* monoclinic Sr2YTaO6 (P21/c), Ni-on-Ta substitution (NiTa): HSE06 (remark: further charges may be stable) charge-state transition level (+2/-1) referenced to the VBM 0.91 eV, charge-state transition level (+2/-1) under the CBM 4.57 eV, charge-state transition level (-1/-2) referenced to the VBM 2.34 eV, charge-state transition level (-1/-2) under the CBM 3.13 eV, charge-state transition level (-2/-3) referenced to the VBM 2.62 eV, charge-state transition level (-2/-3) under the CBM 2.86 eV
* monoclinic GeSi2O6 (C2/c), interstitial H (H_i): HSE06 charge-state transition level (+1/-1) referenced to the VBM 4.60 eV, charge-state transition level (+1/-1) under the CBM 2.03 eV
* hexagonal KNbS2 (P63/mmc), Br-on-S substitution (BrS): HSE06 charge-state transition level (+1/0) referenced to the VBM 0.84 eV, donor ionization energy (+1/0) 0.44 eV
* monoclinic Cd3Te2Se (Cc), Er-on-Cd substitution (ErCd), Wyckoff site 4a, x = 0, y = 0.08, z = 0: r2SCAN+rVV10 with HSE06 band edges (remark: 4f levels left out) charge-state transition level (+1/0) referenced to the VBM 1.46 eV, donor ionization energy (+1/0) 0.01 eV
* tetragonal ordered Sr0.5Ca0.5Se (P4/nmm), N-on-Se substitution (NSe), Wyckoff site 2c, atomic coordinates 0.25, 0.25, 0.87: r2SCAN+rVV10 with HSE06 band edges (remark: further charges may be stable) charge-state transition level (+2/0) referenced to the VBM 0.27 eV, charge-state transition level (+2/0) under the CBM 2.73 eV, acceptor ionization energy (0/-1) 1.26 eV, charge-state transition level (0/-1) under the CBM 1.73 eV
* monoclinic Ca(SCN)2 (C2/c), La-on-Ca substitution (LaCa): r2SCAN with HSE06 band edges (remark: further charges may be stable) charge-state transition level (+1/-1) referenced to the VBM 3.41 eV, charge-state transition level (+1/-1) under the CBM 1.19 eV
* orthorhombic W2O3(PO4)2 (Pnma), F-on-O substitution (FO), Wyckoff site 4c, atomic coordinates 0.49, 0.25, 0.11: r2SCAN with HSE06 band edges (remark: further charges may be stable) charge-state transition level (+1/0) referenced to the VBM 3.06 eV, donor ionization energy (+1/0) 0.90 eV
* tetragonal ordered ZnTe0.5Se0.5 (I-42d), Al-on-Zn substitution (AlZn): r2SCAN+rVV10 with HSE06 band edges charge-state transition level (+1/0) referenced to the VBM 2.27 eV, donor ionization energy (+1/0) 0.02 eV